DFT results

[r2SCAN+rVV10] Br4CdCsIn (space group P21/m): Cs 5p orbital occupancy per atom = 6.0, occupied Cs 5p band center relative to the valence band maximum = -7.63 eV, Cd 4d orbital occupancy per atom = 10, occupied Cd 4d band center relative to the valence band maximum = -8.11 eV, In 5s orbital occupancy per atom = 1.9, occupied In 5s band center relative to the valence band maximum = -2.38 eV
[r²SCAN] ScTi3N4 (space group Cmmm): Sc 3d orbital occupancy per atom = 1.6, Sc 3d-band center vs. EF (occupied states) = -4.44 eV, Ti 3d orbital occupancy per atom = 2.4, Ti 3d-band center vs. EF (occupied states) = -3.99 eV, N 2p orbital occupancy per atom = 4.2, N 2p-band center vs. EF (occupied states) = -5.14 eV
[r²SCAN] La2Mg2Sn3 (space group C2/m): La 5d orbital occupancy per atom = 2.1, La 5d-band center vs. EF (occupied states) = -1.67 eV, La 4f orbital occupancy per atom = 0.1, La 4f-band center vs. EF (occupied states) = -0.91 eV, Sn 5s orbital occupancy per atom = 1.5, Sn 5s-band center vs. EF (occupied states) = -6.93 eV
[r²SCAN] Ta2RuB2 (space group P4/mnc): Ta 5d orbital occupancy per atom = 3.8, Ta 5d-band center vs. EF (occupied states) = -3.81 eV, Ru 4d orbital occupancy per atom = 7.1, Ru 4d-band center vs. EF (occupied states) = -3.61 eV, B 2p orbital occupancy per atom = 2.6, B 2p-band center vs. EF (occupied states) = -4.54 eV
[r²SCAN] LaAlSn2 (space group P4/mmm): La 5d orbital occupancy per atom = 2.5, La 5d-band center vs. EF (occupied states) = -2.66 eV, La 4f orbital occupancy per atom = 0.2, La 4f-band center vs. EF (occupied states) = -1.17 eV, Al 3p orbital occupancy per atom = 1.7, Al 3p-band center vs. EF (occupied states) = -2.82 eV
[r2SCAN+rVV10] Cs3Se8UY3 (space group R-3m): Se 4p orbital occupancy per atom = 4.8, occupied Se 4p band center relative to the valence band maximum = -2.45 eV
[r2SCAN+U] CaO10Si4V (space group P4/ncc): V 3d orbital occupancy per atom = 3.4, occupied V 3d band center relative to the valence band maximum = -1.08 eV, Si 3p orbital occupancy per atom = 0.9, occupied Si 3p band center relative to the valence band maximum = -7.77 eV, O 2p orbital occupancy per atom = 5.1, occupied O 2p band center relative to the valence band maximum = -5.72 eV
[r²SCAN] YScO3 (space group Imma): Y 4d orbital occupancy per atom = 1.2, occupied Y 4d band center relative to the valence band maximum = -2.67 eV, Sc 3d orbital occupancy per atom = 1.2, occupied Sc 3d band center relative to the valence band maximum = -2.73 eV, O 2p orbital occupancy per atom = 5.0, occupied O 2p band center relative to the valence band maximum = -2.09 eV
[r2SCAN+U] SrCoO3 (space group C2/c): Co 3d orbital occupancy per atom = 6.9, occupied Co 3d band center relative to the valence band maximum = -3.31 eV, O 2p orbital occupancy per atom = 5.0, occupied O 2p band center relative to the valence band maximum = -2.31 eV
[r²SCAN] Ag2FePd9 (space group P4/mmm): Fe 3d orbital occupancy per atom = 6.3, Fe 3d-band center vs. EF (occupied states) = -4.12 eV, Pd 4d orbital occupancy per atom = 9.3, Pd 4d-band center vs. EF (occupied states) = -2.52 eV, Ag 4d orbital occupancy per atom = 9.8, Ag 4d-band center vs. EF (occupied states) = -4.33 eV
[r²SCAN] BrCuS3 (space group Pmna): Cu 3d orbital occupancy per atom = 9.7, occupied Cu 3d band center relative to the valence band maximum = -1.43 eV, S 3p orbital occupancy per atom = 4.0, Br 4p orbital occupancy per atom = 5.6, occupied Br 4p band center relative to the valence band maximum = -2.46 eV
[r2SCAN+U] F7PuRb3 (space group Cm): F 2p orbital occupancy per atom = 5.6, occupied F 2p band center relative to the valence band maximum = -2.27 eV
[r²SCAN] CaIrLaSr2 (space group P4/mmm): La 5d orbital occupancy per atom = 2.3, La 5d-band center vs. EF (occupied states) = -1.69 eV, La 4f orbital occupancy per atom = 0.2, La 4f-band center vs. EF (occupied states) = -1.78 eV, Ir 5d orbital occupancy per atom = 8.4, Ir 5d-band center vs. EF (occupied states) = -2.19 eV
[r²SCAN] Al3FeSc3Sn2 (space group P-62m): Sc 3d orbital occupancy per atom = 1.9, Sc 3d-band center vs. EF (occupied states) = -1.80 eV, Fe 3d orbital occupancy per atom = 7.0, Fe 3d-band center vs. EF (occupied states) = -1.55 eV, Al 3p orbital occupancy per atom = 2.3, Al 3p-band center vs. EF (occupied states) = -3.35 eV
[r²SCAN] Ga2MgZn6 (space group Immm): Zn 3d orbital occupancy per atom = 10, Zn 3d-band center vs. EF (occupied states) = -7.93 eV, Ga 4s orbital occupancy per atom = 1.6, Ga 4s-band center vs. EF (occupied states) = -6.42 eV, Ga 4p orbital occupancy per atom = 3.0, Ga 4p-band center vs. EF (occupied states) = -4.17 eV
[r²SCAN] LaCuSeS (space group P21/c): La 5d orbital occupancy per atom = 1.8, La 4f orbital occupancy per atom = 0.2, occupied La 4f band center relative to the valence band maximum = -2.00 eV, Cu 3d orbital occupancy per atom = 9.7, occupied Cu 3d band center relative to the valence band maximum = -2.09 eV, Se 4p orbital occupancy per atom = 4.8